{"compound": "LiMg3Mn2Te6", "space_group": "P1", "system": "double counting: fixed, kelvin: 600", "method": "PBEsol+DMFT at 600 K with a fixed double counting, paramagnetic", "paramagnet's gap by DMFT [eV]": 0.0, "paramagnet's largest lasting local moment along one axis by DMFT [μB]": 4.3, "largest instantaneous local moment along one axis by DMFT [μB]": 4.41}